{"compound": "rhombohedral Bi₃AsSe₃Te₃", "space_group": "R3m, #160", "method": "LDA", "volume of the unit cell (hexagonal axes, Z = 3) [Å³]": 856.1}
{"compound": "monoclinic ordered CdSiP₀.₅SbAs₀.₅", "space_group": "C2, #5", "method": "r2SCAN", "conventional cell volume [Å³]": 420.1, "number of atoms in the cell": 16}
{"compound": "LuInN2", "space_group": "R-3m", "method": "HSEsol", "cell volume (hexagonal axes, Z = 3) [Å³]": 151.9, "volume per atom [Å³]": 12.66}
{"compound": "tetragonal ordered In₀.₅Ga₂.₅AsN₄", "space_group": "P-42m, #111", "method": "r2SCAN", "unit cell volume (16 atoms) [Å³]": 205.8}